Calculations on Ba3LuB9O18 (space group P6_3/m) with DFT-r2SCAN yield a bulk modulus of 59 GPa.
With SevenNet-0 (machine-learned potential), we obtain for TiNbSi2As2 (space group P4mm) a bulk modulus of 135 GPa.
Calculations on the cesium palladium hydride Cs2PdH6 (space group Fm-3m) with DFT-r2SCAN yield a bulk modulus of 13 GPa.
With DFT-r2SCAN, we obtain for the manganese iron zinc carbide Mn2FeZnC (space group P4/mmm) a bulk modulus of 134 GPa.
With DFT-PBEsol, we obtain for CaCd2AsSb (space group P3m1) (on the lattice of CaMg2AsSb) a bulk modulus of 53 GPa.
With r²SCAN+rVV10, we obtain for GaPTeSe3 (space group P1) a bulk modulus of 24 GPa.
Calculations on RbLiBr2 (space group Cmcm) with r²SCAN+rVV10 yield a bulk modulus of 18 GPa.
With DFT-r2SCAN, we obtain for LaMgSn intermetallic (space group I4/mmm) a bulk modulus of 53 GPa.
With DFT-r2SCAN, we obtain for the actinium gallium oxide AcGaO3 (space group Pm-3m) a bulk modulus of 191 GPa.
Calculations on ordered Cd0.5Hg0.25Zn0.25Te (space group R3m) with Stillinger-Weber (force field) yield a bulk modulus of 46 GPa.
Calculations on NdSe2 (space group P21/c) with r²SCAN+rVV10 yield a bulk modulus of 74 GPa.
With r²SCAN+rVV10, we obtain for the yttrium cobalt palladium antimonide Y8CoPd7Sb8 (space group F-43m) a bulk modulus of 101 GPa.
Calculations on Sr7Ir4O19 (space group P-1) with DFT-r2SCAN yield a bulk modulus of 108 GPa.
With r²SCAN+rVV10, we obtain for SrCu (space group R-3m) a bulk modulus of 26 GPa.
Calculations on Sc6Mg5Sn intermetallic (space group Cmmm) with DFT-r2SCAN yield a bulk modulus of 56 GPa.
With DFT-HSE06, we obtain for ordered MgPbP1.5As0.5 (space group C2) (on the lattice of Mg2Sn2P3As) a bulk modulus of 66 GPa.
With r²SCAN+rVV10, we obtain for AlTi4N3 (space group P63/mmc) a bulk modulus of 216 GPa. When AlTi4N3 (P63/mmc) is measured, the bulk modulus is 216 GPa (MAX phase).
Calculations on Mo2Pd (space group C2/m) with DFT-r2SCAN yield a bulk modulus of 241 GPa.
With SevenNet-l3i5 (machine-learned potential), we obtain for the iridium telluride Ir2Te (space group P6_3/mmc) a bulk modulus of 209 GPa.
With MACE-MPA-0 (machine-learned potential), we obtain for Ni2Co5CuAl8 intermetallic (space group Amm2) a bulk modulus of 175 GPa.
Calculations on ordered ScHf0.5Zr0.5P2 (space group P2/m) with DFT-r2SCAN yield a bulk modulus of 123 GPa.
Calculations on LiCaSn intermetallic (space group P-6m2) with DFT-r2SCAN yield a bulk modulus of 35 GPa.
Calculations on the chromium nitride Cr3N2 (space group I4/mmm) with DFT-r2SCAN yield a bulk modulus of 187 GPa.
Calculations on Li4ZrGa6Al9 intermetallic (space group R-3m) with DFT-r2SCAN yield a bulk modulus of 74 GPa.
With DFT-r2SCAN, we obtain for the sodium manganese rhodium sulfide Na2MnRh2S6 (space group C2/m) a bulk modulus of 54 GPa.
Calculations on the silver zinc aluminum fluoride AgZnAlF6 (space group P-31c) with DFT-r2SCAN yield a bulk modulus of 60 GPa.
Calculations on ThB4O8 (space group C2/c) with DFT-r2SCAN yield a bulk modulus of 168 GPa.
With DFT-r2SCAN, we obtain for Sc6PdPt5 (space group Cmmm) a bulk modulus of 144 GPa.
Calculations on Ag3CrO4Cl (space group P4/nmm) with DFT-r2SCAN yield a bulk modulus of 67 GPa.
Calculations on TmVO3 (space group Pnma) with r²SCAN+U yield a bulk modulus of 208 GPa.
Calculations on the strontium manganese oxide SrMnO2 (space group P3m1) with r²SCAN+U yield a bulk modulus of 93 GPa.
Calculations on the scandium gold carbide Sc4AuC3 (space group P6_3/mmc) with DFT-r2SCAN yield a bulk modulus of 121 GPa.